Calculated properties

tetragonal MgTiRh4Zn2 [I-4m2]; r2SCAN; volume of the conventional unit cell (32 atoms): 443.1 Å³; volume per atom: 13.85 Å³
Ti3MoWAl [I4/mmm]; HSE06; conventional cell volume (24 atoms): 383.8 Å³
Ga4AlN5 [I-4]; PBEsol; volume of the conventional unit cell: 223.6 Å³; number of formula units Z: 2
cubic SrPbNiWO6 [F-43m]; SCAN; volume of the unit cell (40 atoms): 490.4 Å³
Sc6AuBi2 [P-62m]; r2SCAN; conventional cell volume: 215.1 Å³; number of atoms in the cell: 9
simple cubic antimony; LDA; unit cell volume (1 atom): 27.89 Å³
rhombohedral InTe7S16 [R-3m]; HSE06+D3; unit cell volume (hexagonal axes, 72 atoms): 1650 Å³; volume per atom: 22.92 Å³
rhombohedral yttrium oxide (Y2O3) [R-3c]; SevenNet-l3i5 (machine-learned potential); cell volume V (hexagonal axes, Z = 6): 448.9 Å³
rhombohedral Pt3PdSe8 [R-3m]; rev-vdW-DF2; cell volume V (hexagonal axes, Z = 3): 809.3 Å³; volume per atom: 22.48 Å³
orthorhombic GeSi7 [Pmm2]; GAM; volume of the conventional unit cell (8 atoms): 162.8 Å³
orthorhombic LaRhGe [Pmmn]; r²SCAN+rVV10; cell volume V: 390.6 Å³; number of atoms in the cell: 18
defect chalcopyrite CdAl2Te4; LDA; conventional cell volume: 427.0 Å³; number of atoms in the cell: 14
rhombohedral Al6PAs5 [R3]; HSE06; unit cell volume (hexagonal axes): 807.8 Å³; number of formula units Z: 3
AlGaSb2 [P-4m2]; PBE; unit-cell volume: 120.5 Å³; number of formula units Z: 1
monoclinic Ge9C [Cm]; PET-OMAD-S (machine-learned potential); unit cell volume (20 atoms): 403.0 Å³
monoclinic FrRbSe3S [Cm]; r2SCAN (remark: doubtful: it relaxed to a cell whose proportions differ from the given one's by over 8%); unit cell volume: 418.5 Å³; number of formula units Z: 2; volume per atom: 34.87 Å³
tetragonal Ni9AlSn2 [P4/mmm]; r2SCAN; volume of the unit cell (Z = 1): 144.4 Å³
trigonal Ta2MoS2Se4 [P3m1]; rev-vdW-DF2; cell volume V (Z = 1): 191.1 Å³; volume per atom: 21.23 Å³
tetragonal Hg2GeSe4 [I-4]; r2SCAN; conventional cell volume (Z = 2): 380.8 Å³
Na4BiSc3S8 [R-3m]; r2SCAN; conventional cell volume (hexagonal axes, Z = 3): 1013 Å³
cubic Nb4Ru8Li3In [Pm-3m]; optPBE-vdW; cell volume V: 238.8 Å³; number of formula units Z: 1; volume per atom: 14.92 Å³
tetragonal Ba2O [P4/nmm]; vdW-DF2; unit-cell volume (6 atoms): 254.9 Å³
chalcopyrite cadmium germanium phosphide [I-42d]; r²SCAN-L; unit cell volume (16 atoms): 363.2 Å³; volume per atom: 22.70 Å³
cubic CrFe4Pt [F-43m]; mBEEF; cell volume (24 atoms): 312.1 Å³
monoclinic CsInTe2 [C2/c]; PBEsol; cell volume (Z = 16): 2709 Å³
rhombohedral Ce3PuO8 [R-3m]; r2SCAN; unit cell volume (hexagonal axes, 36 atoms): 479.5 Å³
cubic BeHg3S4 [P-43m]; r2SCAN; unit cell volume: 180.8 Å³; number of atoms in the cell: 8
Au2Nb4N3 [R-3m]; r2SCAN; unit cell volume (hexagonal axes): 353.7 Å³; number of atoms in the cell: 27
orthorhombic HgSnAs2 [Pmm2]; SevenNet-0 (machine-learned potential); cell volume V (4 atoms): 120.3 Å³
tetragonal Mg4S2SeTe [P4/mmm]; PBEsol; volume of the unit cell: 162.9 Å³; number of formula units Z: 1
sphalerite-type cadmium telluride; AM05; unit cell volume (Z = 4): 281.4 Å³
orthorhombic BC2N [Pmm2]; PET-MAD-S 1.6 (machine-learned potential); cell volume V (Z = 1): 23.43 Å³; volume per atom: 5.858 Å³